{"compound": "AlSr₄Zn₃", "space_group": "Pmm2, No. 25", "method": "r2SCAN meta-GGA", "energy above hull [meV/atom]": 19, "cohesive energy [eV/atom]": 2.09, "states at Fermi level [per eV per atom]": 0.75, "unenhanced Sommerfeld coefficient [mJ/(mol K²)]": 14.16, "density [g/cm³]": 3.74}
{"compound": "Cu₂MgY₃", "space_group": "P4/mmm, No. 123", "method": "r2SCAN meta-GGA", "energy above hull [meV/atom]": 20, "cohesive energy [eV/atom]": 3.82, "states at Fermi level [per eV per atom]": 0.62, "unenhanced Sommerfeld coefficient [mJ/(mol K²)]": 8.76, "density [g/cm³]": 4.99}
{"compound": "BaGaPd", "space_group": "P2₁3, No. 198", "method": "r2SCAN meta-GGA", "energy above hull [meV/atom]": 0.0, "cohesive energy [eV/atom]": 3.70, "states at Fermi level [per eV per atom]": 0.64, "unenhanced Sommerfeld coefficient [mJ/(mol K²)]": 4.53, "density [g/cm³]": 6.36}
{"compound": "Pt3Bi2S2", "space_group": "C2/m", "method": "r2SCAN meta-GGA", "energy above hull [meV/atom]": 68, "cohesive energy [eV/atom]": 4.29, "states at Fermi level [per eV per atom]": 0.23, "unenhanced Sommerfeld coefficient [mJ/(mol K²)]": 3.85, "density [g/cm³]": 11.41, "formation energy with spin-orbit coupling [eV/atom]": -0.294}